{"formula": "NiSrS3", "sg": "P6_3/mmc", "xc": "GGA-PBEsol", "formation energy [eV/atom]": -0.90}
{"formula": "2H-CoBaO3", "sg": "P6_3/mmc", "xc": "r2SCAN+U", "remark": "In frozen waves, with the same functional and other k-points, the mode nearest to the one at 206 cm⁻¹ lies at 169, so that frequency is doubtful; In frozen waves, with the same functional and other k-points, the mode nearest to the one at 292 cm⁻¹ lies at 310, so that frequency is doubtful", "Δa/a (%) per 1% ΔV/V": 0.37, "axial strain εc (%) at a volume strain of 1%": 0.27}
{"formula": "GaCaSr2O", "sg": "P4/mmm", "xc": "r2SCAN+rVV10", "electric field gradient (EFG) Vzz at oxygen nuclei [×10²¹ V/m²]": -1.13, "oxygen electric field gradient (EFG) asymmetry parameter": 0.00, "magnitude of the O quadrupole coupling constant [MHz]": 0.698, "O NQR frequency ν_NQR (highest line) [MHz]": 0.209}
{"formula": "bcc Fe", "sg": "Im-3m", "case": "-2.4% uniaxial strain along [111], other dimensions held", "xc": "MVS", "magnetization M [Bohr magnetons per atom]": 2.60, "experiment": "unstrained Fe (Im-3m): saturation moment per atom 2.221 μB (extrapolated to 0 K)"}
{"formula": "C5H5ClCuN2O3", "sg": "C2/c", "xc": "r2SCAN+rVV10", "lattice vibrational free energy at 50 K [meV per atom]": 176, "lattice vibrational free energy at 100 K [meV per atom]": 175, "lattice vibrational free energy at 200 K [meV per atom]": 168, "lattice vibrational free energy at 298 K [meV per atom]": 157, "lattice vibrational free energy at 600 K [meV per atom]": 100, "lattice vibrational free energy at 1000 K [meV per atom]": -17}
{"formula": "Fm-3m Pd(100) on Pm-3m NdHg(100), fit 3", "xc": "r2SCAN+rVV10", "W_sep [J/m2]": 4.45, "closest atomic contact across the interface [Å]": 2.86, "contact potential difference V_CPD [eV]": 1.99}
{"formula": "CrLaCl2F4", "sg": "I4/mmm", "xc": "MACE-MPA-0 (machine-learned potential)", "atomic volume [Å³ per atom]": 23.9}
{"formula": "Sr2MgBiSb", "sg": "Cmc21", "xc": "r²SCAN", "index of refraction for a-polarized light": 3.075, "n (E ∥ b)": 3.017, "index of refraction for c-polarized light": 3.002}
{"formula": "perovskite MnCaO3", "sg": "Pnma", "xc": "r2SCAN+U", "maximum altermagnetic spin splitting [eV]": 0.19, "average altermagnetic spin splitting [eV]": 0.028, "energy of the lowest non-altermagnetic order relative to the lowest altermagnetic order [meV per magnetic atom]": 0.5}
{"formula": "pyroxene-type GaBiO3", "xc": "HSE", "formation energy [eV/atom]": -1.54}
{"formula": "Fe2OF3", "sg": "Amm2", "xc": "r2SCAN+U", "shear modulus μ [GPa]": 46.8, "Young modulus [GPa]": 126, "Poisson's ratio ν": 0.34, "calculated density [g/cm³]": 4.40, "bulk modulus of elasticity [GPa]": 133, "elastic anisotropy index Aᵁ": 1.6}
{"formula": "Cu3Ni4Co", "sg": "P2/m", "xc": "LDA", "density of states within about 0.2 eV of the Fermi energy [states/eV per atom]": 1.179, "spin polarization P close to the Fermi level [%]": -55.15, "maximum atom-resolved spin moment [μ_B]": 1.607}
{"formula": "Sn3CoRe2", "sg": "Cmmm", "xc": "SevenNet-0 (machine-learned potential)", "lowest zone-centre optic mode frequency (negative when imaginary) [cm⁻¹]": -60.82}
{"formula": "AlHCl4", "sg": "C2/c", "xc": "r2SCAN+rVV10", "electron effective mass parallel to the layers [m_e]": 1.4, "electron density-of-states effective mass [m_e]": 2.4, "effective DOS Nc (T = 300 K) [cm^-3]": 9.3e+19, "gap to the next-higher conduction band [eV]": 0.14, "hole effective mass [m_e]": 4.5, "effective hole mass in the layer plane [m_e]": 3.2}
{"formula": "IrK2Rb2O4", "sg": "C2/m", "xc": "r²SCAN", "splitting between the top valence band and the next same-spin band [eV]": 0.51}
{"formula": "Sn2Ca6O", "sg": "Fm-3m", "xc": "PBEsol+D3(BJ)", "remark": "doubtful: it includes the strain energy of another functional's geometry", "formation energy [eV/atom]": -1.24}
{"formula": "Pd3CoLa4", "sg": "Pmm2", "xc": "r²SCAN", "compression modulus [GPa]": 62}
{"formula": "MnN2Se2", "sg": "C2/m", "xc": "r2SCAN+rVV10", "magnetization M [Bohr magnetons per atom]": 0.60}
{"formula": "cristobalite-like GeSe2", "sg": "I-42d", "case": "(112)-oriented surface", "xc": "r2SCAN+rVV10", "surface energy σ [J/m2]": 0.50}
{"formula": "PaTmCa2O6", "sg": "R3", "xc": "r²SCAN", "electron density-of-states effective mass [m_e]": 36, "effective DOS Nc (T = 300 K) [cm^-3]": 5.3e+21, "gap to the next-higher conduction band [eV]": 0.54, "hole effective mass [m_e]": 2.1, "DOS effective mass m*_DOS (holes) [m_e]": 4.9, "NV (300 K) [cm^-3]": 2.8e+20}
{"formula": "Ni3Pd3Co4", "sg": "P3m1", "case": "uniaxial [11-20] strain of +2%, laterally clamped", "xc": "SevenNet-l3i5 (machine-learned potential)", "total energy per atom referenced to zero strain [meV per atom]": 4.239, "uniaxial tensile stress (negative in compression) [GPa]": 5.211}
{"formula": "Ca2PtAu3Al4", "sg": "P-4m2", "xc": "r²SCAN", "remark": "metallic, and in good metals electrons carry most of the heat", "B/G ratio": 3.69, "longitudinal sound velocity [km/s]": 3.91, "sound velocity vT (shear mode) [km/s]": 1.74, "mean sound velocity vm [km/s]": 1.97, "ΘD [K]": 217, "κ_min [W/m-K]": 0.56}
{"formula": "EuNa4Ge2S6", "sg": "C2", "xc": "r²SCAN", "magnitude of the Ge quadrupole coupling constant [MHz]": 28.5, "Ge NQR frequency ν_NQR (highest line) [MHz]": 4.74}
{"formula": "Pb3Sn3S2Te4", "sg": "Pm", "case": "uniaxial [100] strain of +1%, laterally clamped", "xc": "HSE", "calculated band gap [eV]": 0.29}
{"formula": "FeMn2Cr", "sg": "Fm-3m", "xc": "r²SCAN", "saturation magnetic polarisation Js [T]": 0.93, "spin polarization at the Fermi level [%]": 88}
{"formula": "AlGeTe3", "sg": "P-31m", "xc": "r2SCAN+rVV10", "u_rms of Al along c at 298 K [Å]": 0.149, "rms thermal displacement of Al atoms normal to the c axis at 298 K [Å]": 0.108, "u_rms of Ge along c at 298 K [Å]": 0.141, "rms thermal displacement of Ge atoms normal to the c axis at 298 K [Å]": 0.095, "u_rms of Te along c at 298 K [Å]": 0.132, "rms thermal displacement of Te atoms normal to the c axis at 298 K [Å]": 0.103}
{"formula": "Ca2Hg", "sg": "Pnma", "xc": "r²SCAN", "shear modulus μ [GPa]": 13.0, "Young modulus [GPa]": 34.1, "Poisson's ratio ν": 0.31, "calculated density [g/cm³]": 4.98, "bulk modulus of elasticity [GPa]": 30.2, "elastic anisotropy index Aᵁ": 1.5}
{"formula": "NbS", "sg": "P-6m2", "case": "(10-10) surface", "xc": "GGA-PBEsol", "surface energy σ [J/m2]": 1.37}
{"formula": "cubic SrO (100) on hexagonal AlN (10-10), coincidence cell 2", "xc": "r2SCAN+rVV10", "W_sep [J/m2]": 1.35, "closest atomic contact across the interface [Å]": 1.85, "dipole-induced potential shift at the interface [eV]": -2.91}
{"formula": "Co2FeCl6", "sg": "Ibam", "xc": "r2SCAN+U+rVV10", "E_above_hull [meV per atom]": 93, "calculated density [g/cm³]": 2.79}
{"formula": "AgCo2Ti3", "sg": "P4/mmm", "xc": "r²SCAN", "reflectance at 450 nm [%]": 51, "reflectance at 550 nm [%]": 43, "reflectance at 633 nm [%]": 48, "reflectance at 650 nm [%]": 49}
{"formula": "AgPdSc", "sg": "Cmcm", "xc": "r²SCAN", "L* value": 74, "CIE 1976 a* coordinate": -2, "b* value": 1, "C*ab": 2}